With r2SCAN, we obtain for La6Ag2N (P21/c) a magnetisation μ0M of 0.032 T and a P(EF) of 3 %. With r2SCAN, we obtain for PtFe6Ni7 (P4/mmm, #123) (under 4.5 GPa pressure) a magnetic moment of 1.58 μ_B/atom. With r2SCAN+rVV10, we obtain for Pd2Te3 (R-3c) a distance between the nearest palladium and tellurium atoms of 2.70 Å. Experiment gives LiCl (Fm-3m) a cohesive energy of 689.66 kJ/mol (standard enthalpy of atomisation at 298 K). Calculations on rock-salt LiCl (Fm-3m, #225) (r²SCAN-relaxed geometry) with RPA yield a binding energy per atom relative to free atoms of 3.39 eV per atom. Calculations on NbFe6Ge6 (P6/mmm, #191) with r2SCAN yield a distance between the nearest iron and germanium atoms of 2.49 Å and a distance between the nearest niobium and germanium atoms of 2.70 Å. Calculations on V3IrGeSi3 (R3, #146) with N12 yield an electronic DOS in a window of about ±0.2 eV centered on the Fermi energy of 0.798 states/eV per atom. With r2SCAN, we obtain for Ag5CuSe4 (Immm, #71) a real part of the dielectric function at 633 nm of 5.9 and an imaginary part of the dielectric function at 633 nm of 3.5. With HSE06, we obtain for Mg2Cd5S7 (R3m, #160) (remark: without LO-TO splitting) a highest phonon wavenumber at q = 0 (without LO–TO splitting) of 391 cm⁻¹. With r2SCAN, we obtain for Ca5P8 (C2/m, #12) (at a temperature of 600 K) a median free path of the heat carriers of 14 nm, a median phonon group velocity (heat-carrying modes) of 3.3 km/s and a median relaxation time of heat-carrying phonons of 3.4 ps. Calculations on Ca2NbO4 (I4/mmm, #139) (same cell size and shape as Sr2NbO4) with SCAN+rVV10 yield an electronic DOS in a window of about ±0.2 eV centered on the Fermi energy of 0.454 states/eV per atom. With r2SCAN, we obtain for tetragonal tungsten bronze K2LaNb5O15 (P4/mbm, #127) an elastic constant C11 of 286 GPa, an elastic constant C12 of 98.7 GPa, an elastic constant C13 of 90.8 GPa, an elastic constant C33 of 391 GPa, an elastic constant C44 of 67.6 GPa and an elastic constant C66 of 108 GPa. Calculations on La4GePSe2 (P2/m, #10) with r2SCAN+rVV10 yield a 5d-projected electron count per La site in the occupied bands of 2.0, a 4f-projected electron count per La site in the occupied bands of 0.2, a lanthanum 4f band centre (filled states only, Fermi level at zero) of -2.11 eV, a 4s-projected electron count per Ge site in the occupied bands of 1.3, a germanium 4s band centre (filled states only, Fermi level at zero) of -7.59 eV and a 4p-projected electron count per Ge site in the occupied bands of 3.0.